First-principles data

| Compound | Space group | Case | Functional | Remark | Result |
|---|---|---|---|---|---|
| rhombohedral Pd3AuSn6 | R-3m | - | DFT-r2SCAN | - | resistivity times mean free path along worst axis 23.0 ×10⁻¹⁶ Ω m² |
| amorphous La2O3 | - | interstitial O | DFT-HSE06 | this method missed its lab check; a learned potential made the glass; only 2 of 4 sites gave a value | standard deviation over sites of the vertical level above valence band (charge -2 to -1) 0.01 eV |
| Ca2MnPuO6 | R-3 | - | r²SCAN+U | - | energy of formation -2.9 eV/atom |
| orthorhombic Sc3Rh | Immm | - | DFT-r2SCAN | - | states at the Fermi level per eV per atom of its element (Sc 3d) 0.85; states at the Fermi level per eV per atom of its element (Rh 4d) 0.23 |